DFT (r2SCAN) run on Rb₄Hf₄Ge₃O₁₆ (space group #81), (100)-oriented surface finished: surface energy per unit area = 0.7 J m⁻²
DFT (r2SCAN) run on Y₃Ga₉Al₂ (space group #71), (100)-oriented surface, Y₃Ga₉Al₂-terminated, with Y₃Ga₉Al₂ beneath finished: surface energy per unit area = 0.9 J m⁻²
DFT (r2SCAN) run on Mo₂Pd₃ (space group #12), (40-1)-oriented surface finished: surface energy per unit area = 1.9 J m⁻²
r²SCAN+U run on MgMnTeO₆ (space group #149), (10-12)-oriented surface (remark: may be polar) finished: surface energy per unit area = 1.1 J m⁻²
r²SCAN+rVV10 run on Li₂MgSnSe₄ (space group #82), (112)-oriented surface finished: surface energy per unit area = 0.7 J m⁻²
r²SCAN+rVV10 run on LiBi₃O₃SICl (space group #11), (001)-oriented surface finished: surface energy per unit area = 0.1 J m⁻²
DFT (r2SCAN) run on L10 PdAu (space group #123), (100)-oriented surface finished: surface energy per unit area = 1.4 J m⁻²
r²SCAN+rVV10 run on Co₂Ir (space group #8), (101)-oriented surface finished: surface energy per unit area = 2.7 J m⁻²
DFT (r2SCAN) run on La₄GeP₂ (space group #63), (110)-oriented surface, 8.1 Å thick layer finished: surface energy per unit area = 1.0 J m⁻²
DFT (r2SCAN) run on SrAg₂Au (space group #139), (103)-oriented surface (remark: perhaps lowered by a distortion) finished: surface energy per unit area = 0.3 J m⁻²
DFT-PBEsol run on BaSr₂Zn (space group #123), (110)-oriented surface, 8.4 Å thick layer finished: surface energy per unit area = 0.4 J m⁻²
r²SCAN+rVV10 run on gamma-cuprous iodide (space group #216), (110)-oriented surface finished: surface energy per unit area = 0.3 J m⁻²
DFT (r2SCAN) run on Fe₃Al₂Si₃ (space group #2), (010)-oriented surface, nonmagnetic calculation finished: surface energy per unit area = 2.0 J m⁻²
r²SCAN+U run on Cr₂GeSb₄O₁₃ (space group #2), (001)-oriented surface, another termination finished: surface energy per unit area = 0.5 J m⁻²
DFT (r2SCAN) run on Ca2Pt2Cd (space group Immm), (001) surface, ending in Ca over Pt2Cd finished: surface energy per unit area = 0.9 J m⁻²
r²SCAN+rVV10 run on SbTeSe₃ (space group #2), (102)-oriented surface finished: surface energy per unit area = 0.2 J m⁻²